Simulation summary

- YPdAs2 in P4/nmm: r²SCAN+D3(BJ) unit cell volume (Z = 2) 153.8 Å³
- Sn2(BF4)F3 in C2/c: DFT-r2SCAN unit cell volume (Z = 4) 637.6 Å³, volume per atom 15.94 Å³
- BeHgS2 in I-42d: DFT-HSE06 unit cell volume (16 atoms) 306.3 Å³, volume per atom 19.14 Å³
- RhCo in R-3m: DFT-PBE unit cell volume (hexagonal axes) 76.79 Å³, number of formula units Z 3, volume per atom 12.80 Å³